First-principles data

orthorhombic HgAgSI in Pmma, #51 | DFT (PBEsol) (remark: doubtful: it relaxed to a cell whose proportions differ from the given one's by over 8%) | unit cell volume 450.4 Å³ | number of formula units Z 4
NiCuZn2 in Pmmm | AM05 | cell volume 47.63 Å³ | number of atoms in the cell 4
monoclinic Al5P4As in Cm, #8 | DFT (PBEsol) | cell volume V 418.2 Å³ | number of atoms in the cell 20
trigonal ZnCd2F6 in P-3m1, #164 | DFT (PBEsol) | conventional cell volume (Z = 1) 103.2 Å³
monoclinic C19H13Br2N3O2 in C2/c, #15 | r²SCAN+rVV10 | unit-cell volume (Z = 4) 1746 Å³
CsAgH3 in I4/mmm | HSE06 hybrid DFT | unit cell volume 393.1 Å³ | number of formula units Z 4
trigonal K2CsP in P-3m1, #164 | r²SCAN+rVV10 | conventional cell volume 299.3 Å³ | number of formula units Z 2
Na2MgPb in P63/mmc | PET-OMAD-S (machine-learned potential) | conventional cell volume (8 atoms) 226.7 Å³
cubic SnPdMgCu in F-43m, #216 | optB88-vdW | unit cell volume (16 atoms) 270.7 Å³
hexagonal BaCsCO3F in P-6m2, #187 | DFT (PBEsol) | volume of the unit cell (7 atoms) 135.1 Å³ | volume per atom 19.30 Å³
CdZn4Se4Te in I-4m2 | DFT (PBEsol) | unit cell volume 491.7 Å³ | number of atoms in the cell 20 | volume per atom 24.59 Å³
tetragonal PbZnO2 in P4mm, #99 | rev-vdW-DF2 | conventional cell volume 65.48 Å³ | number of formula units Z 1
rhombohedral MoFe3Li3O8 in R-3m, #166 | r²SCAN+U | volume of the unit cell (hexagonal axes, Z = 3) 455.4 Å³
tetragonal Cu5Pt in P4/mmm, #123 | BEEF-vdW | unit cell volume (Z = 1) 77.88 Å³ | volume per atom 12.98 Å³
Ag2HgO4 in I41/a | N12 | conventional cell volume 359.6 Å³ | number of atoms in the cell 28 | volume per atom 12.84 Å³
triclinic Pt3P4 in P-1, #2 | r²SCAN+rVV10 | unit cell volume 1216 Å³ | number of atoms in the cell 77 | volume per atom 15.79 Å³
cubic SnNb3 | r2SCAN meta-GGA | unit cell volume (8 atoms) 149.1 Å³ | volume per atom 18.64 Å³
monoclinic AuSbO in P21/c, #14 | r²SCAN+rVV10 | unit-cell volume (Z = 24) 1381 Å³
orthorhombic La2SeS2 in Cmc21, #36 | r²SCAN+rVV10 | unit cell volume 517.0 Å³ | number of atoms in the cell 20
tetragonal NpSe2 in P4/nmm, #129 | r2SCAN meta-GGA | unit cell volume (6 atoms) 145.3 Å³ | volume per atom 24.21 Å³
monoclinic Ga2SrBa in C2, #5 | PET-MAD-S 1.6 (machine-learned potential) | cell volume V 1168 Å³ | number of formula units Z 8
cubic Ga4Ni4Ru3FeMn4 in P-43m, #215 | CHGNet 0.3.0 (machine-learned potential) | volume of the unit cell 203.2 Å³ | number of formula units Z 1
Cs2GeCl3I3 in R3m | DFT (PBE) | unit-cell volume (hexagonal axes) 1112 Å³ | number of atoms in the cell 27 | volume per atom 41.20 Å³
orthorhombic Ir2W in Cmcm, #63 | r2SCAN meta-GGA | unit-cell volume 175.4 Å³ | number of formula units Z 4 | volume per atom 14.62 Å³